Simulation summary

formula & space group & method & remark & result \\
\hline
ZnCa7Ge16O40 & P1 & HSE06 & - & total spin moment 0.00 μB per formula unit \\
In3MgSr & I-4m2 & r2SCAN & - & magnetic moment 0.00 μB per formula unit \\
CrP2S7 & C2 & r2SCAN+rVV10 & - & total magnetic moment per formula unit 2.0 μB \\
SnTl2Se5 & I4/mcm & r2SCAN+rVV10 & - & magnetic moment 0.00 μB/formula unit \\
Fe2Ni & Fm-3m & PBE & another spin order may be lower & magnetic moment per formula unit 6.46 μB \\
YCoIn5 & P4/mmm & r2SCAN & - & net magnetic moment 0.00 μB/formula unit \\
Al6BeNi4Li3 & R-3m & r2SCAN & - & net magnetic moment 0.00 μB per formula unit \\
LiNb8O10 & I41/amd & r2SCAN & - & net magnetic moment 0.00 μB/formula unit \\
IrMnZr & Imma & BLYP & - & total magnetic moment per formula unit 0.00 μB \\
Mn6Cu4Sr8O15S4 & C2/m & r2SCAN+rVV10 & the magnetic order is undecided & total spin moment 7.32 μB per formula unit \\
CrAlRbF6 & Imma & r2SCAN+U & - & total spin moment 4.00 μB per formula unit \\
antifluorite potassium hexabromorhenate & Fm-3m & PBE & not the ground state & total magnetic moment 3.00 μB/formula unit \\